Simulation summary

isotropic Eliashberg theory in PBEsol run on TcSi [Pm-3m] finished: isotropic Eliashberg Tc = 7.9 K